First-principles data

| compound | space group | case | theory | remark | result |
|---|---|---|---|---|---|
| LiBa<sub>2</sub>Si<sub>3</sub> | Fddd, orthorhombic | holes | r2SCAN+SOC | The undoped crystal's own electrons and holes change the coefficient by 10 μV/K or more up to 10¹⁹ per cm³ at 300 K, up to 10²⁰ at 600 K and up to 10²¹ at 900 K, and the second set's often at heavier doping and lower temperature too. Those values, of which some even have their sign reversed, hang on the gap, and on giving electrons and holes the same relaxation time. r2SCAN usually makes a gap too narrow. HSE06 gives these bands a gap of 0.34 eV | highest power factor normalised by the relaxation time at 600 K 13 ×10¹⁰ W/(m K² s); highest power factor normalised by the relaxation time at 900 K 12 ×10¹⁰ W/(m K² s) |
| Sr<sub>4</sub>AsNTe | Cmcm, orthorhombic | holes | HSE06+SOC | - | highest power factor normalised by the relaxation time at 300 K 7.1 ×10¹⁰ W/(m K² s); highest power factor normalised by the relaxation time at 600 K 21 ×10¹⁰ W/(m K² s); highest power factor normalised by the relaxation time at 900 K 37 ×10¹⁰ W/(m K² s) |
| LiSmGe | P-62m, hexagonal | electrons | r2SCAN+SOC | The undoped crystal's own electrons and holes change the coefficient by 10 μV/K or more up to 10¹⁹ per cm³ at 300 K, up to 10²⁰ at 600 K and up to 10²⁰ at 900 K, and the second set's often at heavier doping and lower temperature too. Those values hang on the overlap, and on giving electrons and holes the same relaxation time. r2SCAN can close a real gap. In the DFT code and without spin-orbit coupling, HSE06 gives these bands no gap | highest power factor normalised by the relaxation time at 300 K 6.0 ×10¹⁰ W/(m K² s); highest power factor normalised by the relaxation time at 600 K 11 ×10¹⁰ W/(m K² s); highest power factor normalised by the relaxation time at 900 K 13 ×10¹⁰ W/(m K² s) |
| MgIn<sub>2</sub>SnO<sub>6</sub> | R3, rhombohedral | electrons | r2SCAN+SOC | - | highest power factor normalised by the relaxation time at 300 K 2.0 ×10¹⁰ W/(m K² s); highest power factor normalised by the relaxation time at 600 K 5.7 ×10¹⁰ W/(m K² s); highest power factor normalised by the relaxation time at 900 K 10 ×10¹⁰ W/(m K² s) |
| AgCuCdSiSe<sub>4</sub> | I-4, tetragonal | holes | r2SCAN+SOC | The undoped crystal's own electrons and holes change the coefficient by 10 μV/K or more up to 10¹⁸ per cm³ at 600 K and up to 10¹⁹ at 900 K, and the second set's often at heavier doping and lower temperature too. Those values, of which some even have their sign reversed, hang on the gap, and on giving electrons and holes the same relaxation time. r2SCAN usually makes a gap too narrow. HSE06 gives these bands a gap of 1.32 eV | largest ratio of power factor to scattering time at 300 K with a thermopower of at least 100 μV/K in magnitude 20 ×10¹⁰ W/(m K² s) |
| KY(BH4)4 | Cmcm | electrons | HSE06+SOC | - | highest power factor normalised by the relaxation time at 300 K 8.3 ×10¹⁰ W/(m K² s); highest power factor normalised by the relaxation time at 600 K 18 ×10¹⁰ W/(m K² s); highest power factor normalised by the relaxation time at 900 K 21 ×10¹⁰ W/(m K² s) |
| BaZr2O5 | C2/m | electrons | r2SCAN+SOC | - | highest power factor normalised by the relaxation time at 300 K 4.7 ×10¹⁰ W/(m K² s); highest power factor normalised by the relaxation time at 600 K 10 ×10¹⁰ W/(m K² s); highest power factor normalised by the relaxation time at 900 K 15 ×10¹⁰ W/(m K² s) |
| Sc<sub>2</sub>SnTe<sub>4</sub> | C2/m, monoclinic | electrons | r2SCAN+SOC | The undoped crystal's own electrons and holes change the coefficient by 10 μV/K or more up to 10¹⁹ per cm³ at 300 K, up to 10²⁰ at 600 K and up to 10²⁰ at 900 K, and the second set's often at heavier doping and lower temperature too. Those values hang on the gap, and on giving electrons and holes the same relaxation time. r2SCAN usually makes a gap too narrow. HSE06 gives these bands a gap of 0.27 eV | highest power factor normalised by the relaxation time at 300 K 13 ×10¹⁰ W/(m K² s); highest power factor normalised by the relaxation time at 600 K 33 ×10¹⁰ W/(m K² s); highest power factor normalised by the relaxation time at 900 K 47 ×10¹⁰ W/(m K² s) |
| Ga2SeS2 | Imm2 | holes | r2SCAN+SOC | The undoped crystal's own electrons and holes change the coefficient by 10 μV/K or more up to 10¹⁸ per cm³ at 900 K, and the second set's often at heavier doping and lower temperature too. Those values hang on the gap, and on giving electrons and holes the same relaxation time. r2SCAN usually makes a gap too narrow. HSE06 gives these bands a gap of 1.66 eV | highest power factor normalised by the relaxation time at 300 K 11 ×10¹⁰ W/(m K² s); highest power factor normalised by the relaxation time at 600 K 32 ×10¹⁰ W/(m K² s); highest power factor normalised by the relaxation time at 900 K 47 ×10¹⁰ W/(m K² s) |
| AgGeBO4 | I-4 | holes | HSE06+SOC | - | highest power factor normalised by the relaxation time at 300 K 26 ×10¹⁰ W/(m K² s); highest power factor normalised by the relaxation time at 600 K 34 ×10¹⁰ W/(m K² s); highest power factor normalised by the relaxation time at 900 K 31 ×10¹⁰ W/(m K² s) |
| Ca2Zn2As3 | C2/m | electrons | HSE06+SOC | - | highest power factor normalised by the relaxation time at 300 K 8.0 ×10¹⁰ W/(m K² s); highest power factor normalised by the relaxation time at 600 K 16 ×10¹⁰ W/(m K² s); highest power factor normalised by the relaxation time at 900 K 22 ×10¹⁰ W/(m K² s) |
| ordered Cd<sub>0.5</sub>Zn<sub>0.5</sub>Se | P-4m2, tetragonal | holes | HSE06+SOC | - | largest ratio of power factor to scattering time at 300 K with a thermopower of at least 100 μV/K in magnitude 6.6 ×10¹⁰ W/(m K² s); largest ratio of power factor to scattering time at 600 K with a thermopower of at least 100 μV/K in magnitude 21 ×10¹⁰ W/(m K² s) |